DFT results

r2SCAN+rVV10 predicts that MgTe2O5 (Pbcn) has a bulk modulus B0 of 69 GPa.

HSE06 gives the P-As pair (P_{N}–As_{N}) in GaN a magnetic moment (q = +2) of 0 μB, a magnetic moment (q = +1) of 1 μB and a magnetic moment (q = 0) of 0 μB.